DFT results

We ran DFT-PBEsol on cubic LiLaPd6B (311) in F-43m and found that its surface energy is 1.57 J/m2.
When orthorhombic Be2(BO3)(OH) in Pbca is calculated with DFT-r2SCAN (remark: without LO-TO splitting), the top optical phonon is 3600 cm-1.
We ran DFT-r2SCAN on hexagonal Tb5Ru19P12 in P-62m and found that its plasma frequency is 2.05 eV, its rms Fermi velocity is 2.40 ×10⁵ m/s, its resistivity times mean free path is 30.0 ×10⁻¹⁶ Ω m², its lowest plasma frequency is 1.32 eV, its highest plasma frequency is 3.02 eV and its resistivity times mean free path along best axis is 14.0 ×10⁻¹⁶ Ω m².
We ran r2SCAN and r2SCAN+rVV10 on MgCdTe2 in P-4m2 and found that its electronic permittivity is 6.05, its ionic permittivity is 2.61, its refractive index is 2.46, its birefringence is 0.013, its reflectance below the gap is 0.178 and its electronic polarisability is 20.3 Å³ per formula unit.